First-principles data

[r2SCAN+U] Y2ZnMnO6 [P2_1/c, monoclinic], at 600 K: frequency below which heat is carried in 100 nm grains (50%) = 82 cm-1, frequency below which heat is carried in 100 nm grains (90%) = 284 cm-1
[r²SCAN] CoGa2S4 [I-4, tetragonal], at 600 K: frequency below which heat is carried in 100 nm grains (50%) = 65 cm-1, frequency below which heat is carried in 100 nm grains (90%) = 117 cm-1
[r²SCAN] Cs2Li2SiO4 [P-1], at 300 K: frequency below which heat is carried in 100 nm grains (50%) = 40 cm-1, frequency below which heat is carried in 100 nm grains (90%) = 313 cm-1
[r2SCAN+U] Sr3Mn2O6 [R-3c, rhombohedral], at 600 K: frequency below which heat is carried in 100 nm grains (50%) = 83 cm-1, frequency below which heat is carried in 100 nm grains (90%) = 249 cm-1
[r²SCAN] BaMoO3(SeO3) [P2_1/c, monoclinic], at 300 K: frequency below which heat is carried in 100 nm grains (50%) = 45 cm-1, frequency below which heat is carried in 100 nm grains (90%) = 347 cm-1
[r²SCAN] Ca4SbPO [I4mm], at 300 K: frequency below which heat is carried in 100 nm grains (50%) = 68 cm-1, frequency below which heat is carried in 100 nm grains (90%) = 299 cm-1
[r2SCAN+U] SrNi3(CO3)4 [R32, rhombohedral], at 600 K: frequency below which heat is carried in 100 nm grains (50%) = 92 cm-1, frequency below which heat is carried in 100 nm grains (90%) = 225 cm-1
[r²SCAN] Bi2MgHfO6 [R3], at 300 K: frequency below which heat is carried in 100 nm grains (50%) = 46 cm-1, frequency below which heat is carried in 100 nm grains (90%) = 185 cm-1
[r²SCAN] ordered Sr0.25Ca0.75S [Cmmm, orthorhombic], at 600 K: frequency below which heat is carried in 100 nm grains (50%) = 95 cm-1, frequency below which heat is carried in 100 nm grains (90%) = 195 cm-1
[r2SCAN+rVV10] AsP [R-3m, rhombohedral], at 300 K: frequency below which heat is carried in 100 nm grains (50%) = 104 cm-1, frequency below which heat is carried in 100 nm grains (90%) = 157 cm-1
[r2SCAN+rVV10] Y3BiS6 [R-3, rhombohedral], at 300 K: frequency below which heat is carried in 100 nm grains (50%) = 43 cm-1, frequency below which heat is carried in 100 nm grains (90%) = 139 cm-1
[r²SCAN] VRhAs [Pnma], at 600 K: frequency below which heat is carried in 100 nm grains (50%) = 85 cm-1, frequency below which heat is carried in 100 nm grains (90%) = 174 cm-1
[r2SCAN+rVV10] Al3Te3I [Pnma, orthorhombic], at 600 K: frequency below which heat is carried in 100 nm grains (50%) = 52 cm-1, frequency below which heat is carried in 100 nm grains (90%) = 98 cm-1
[r2SCAN+rVV10] Sr2Hf3S8 [C2/m], at 300 K: frequency below which heat is carried in 100 nm grains (50%) = 44 cm-1, frequency below which heat is carried in 100 nm grains (90%) = 132 cm-1
[r2SCAN+U] MgNiPt2O6 [Cmmm], at 300 K: frequency below which heat is carried in 100 nm grains (50%) = 113 cm-1, frequency below which heat is carried in 100 nm grains (90%) = 300 cm-1
[r2SCAN+U] MgFe2SnO6 [R3, rhombohedral], at 300 K: frequency below which heat is carried in 100 nm grains (50%) = 96 cm-1, frequency below which heat is carried in 100 nm grains (90%) = 238 cm-1
[r²SCAN] alpha-P3N5 [C2/c, monoclinic], at 300 K: frequency below which heat is carried in 100 nm grains (50%) = 196 cm-1, frequency below which heat is carried in 100 nm grains (90%) = 474 cm-1
[r²SCAN] orthorhombic Ca2Sn, at 600 K: frequency below which heat is carried in 100 nm grains (50%) = 47 cm-1, frequency below which heat is carried in 100 nm grains (90%) = 120 cm-1
[r2SCAN+U] VP2O7 [Fdd2, orthorhombic], at 300 K: frequency below which heat is carried in 100 nm grains (50%) = 95 cm-1, frequency below which heat is carried in 100 nm grains (90%) = 503 cm-1
[r²SCAN] Zn3MnSe4 [P-43m], at 300 K: frequency below which heat is carried in 100 nm grains (50%) = 61 cm-1, frequency below which heat is carried in 100 nm grains (90%) = 126 cm-1
[r²SCAN] Ca3Y2Si3O12 [Ia-3d], at 300 K: frequency below which heat is carried in 100 nm grains (50%) = 85 cm-1, frequency below which heat is carried in 100 nm grains (90%) = 246 cm-1
[r2SCAN+rVV10] Na6MnTe4 [P63mc], at 300 K: frequency below which heat is carried in 100 nm grains (50%) = 25 cm-1, frequency below which heat is carried in 100 nm grains (90%) = 65 cm-1
[r²SCAN] InGaWO6 [P-31c, trigonal], at 300 K: frequency below which heat is carried in 100 nm grains (50%) = 75 cm-1, frequency below which heat is carried in 100 nm grains (90%) = 230 cm-1
[r2SCAN+U] perovskite KNiF3 [Pm-3m], at 300 K: frequency below which heat is carried in 100 nm grains (50%) = 112 cm-1, frequency below which heat is carried in 100 nm grains (90%) = 258 cm-1